DFT results

Crystal; Space group; Case; Method; Maximum S²σ/τ at room temperature [×10¹⁰ W/(m K² s)]; Maximum S²σ/τ at 600 K [×10¹⁰ W/(m K² s)]; Maximum S²σ/τ at 900 K [×10¹⁰ W/(m K² s)]
CaZnSi; P6_3/mmc; p-type conduction; HSE06+SOC; 2.5; 7.7; 14